Computed values

SrB5O7F3 [Cmc21]; r²SCAN; shear modulus 35.2 GPa; Young's modulus 81.3 GPa; Poisson ratio 0.16; density 2.94 g/cm³; hydrostatic bulk modulus 34.9 GPa; universal anisotropy index 4.9
V2FeMgO7 [Cc]; r2SCAN+U; shear modulus 32 GPa; Young's modulus 81 GPa
GaAgCoLa2 [P2_1/m]; r²SCAN; shear modulus 14.9 GPa; Young's modulus 39.6 GPa; Poisson ratio 0.33; density 6.98 g/cm³; hydrostatic bulk modulus 30.9 GPa; universal anisotropy index 1.4
Ni2TaZr [Amm2]; r²SCAN; shear modulus 43.5 GPa; Young's modulus 121 GPa; Poisson ratio 0.39; density 10.5 g/cm³; hydrostatic bulk modulus 180 GPa; universal anisotropy index 9.1
Ga2Mn2YC [P4/mmm]; r²SCAN; shear modulus 76.8 GPa; Young's modulus 188 GPa; Poisson ratio 0.23; density 6.44 g/cm³; hydrostatic bulk modulus 115 GPa; universal anisotropy index 0.03
MoTiN [P4/nmm]; r²SCAN; shear modulus 136 GPa; Young's modulus 347 GPa; Poisson ratio 0.28; density 7.41 g/cm³; hydrostatic bulk modulus 258 GPa; universal anisotropy index 0.20
Fe3(SO4)2(OH)5·2H2O [P1]; r2SCAN+U+rVV10; shear modulus 37.2 GPa; Young's modulus 89.1 GPa; Poisson ratio 0.20; density 3.04 g/cm³; hydrostatic bulk modulus 42.9 GPa; universal anisotropy index 0.83; vs experiment: (H3O)Fe3(SO4)2(OH)6 (hydronium jarosite, R-3m): density = 3.01 g/cm³
MnBO3 [P-1]; r2SCAN+U; shear modulus 80.5 GPa; Young's modulus 208 GPa; Poisson ratio 0.29; density 4.14 g/cm³; hydrostatic bulk modulus 155 GPa; universal anisotropy index 0.73
Ta5Ge3 [I4/mcm]; r²SCAN; shear modulus 119 GPa; Young's modulus 302 GPa
Ni2RhS4 [Imma]; r²SCAN; shear modulus 47.9 GPa; Young's modulus 123 GPa; Poisson ratio 0.28; density 5.32 g/cm³; hydrostatic bulk modulus 95.1 GPa
Mn2Sc2Ge2C [I4/mmm]; r²SCAN; shear modulus 67.2 GPa; Young's modulus 164 GPa; Poisson ratio 0.22; density 5.40 g/cm³; hydrostatic bulk modulus 97.2 GPa; universal anisotropy index 0.50
Sr2Ag5Al5 [Amm2]; r²SCAN; shear modulus 35.3 GPa; Young's modulus 89.6 GPa; Poisson ratio 0.27; density 5.55 g/cm³; hydrostatic bulk modulus 63.9 GPa; universal anisotropy index 0.26